Computed values

Al4B6O15 in R3
functional: r²SCAN
formation energy: -2.88 eV/atom

BaVTeO<sub>6</sub> in P-31c
functional: r²SCAN
formation energy: -2.23 eV/atom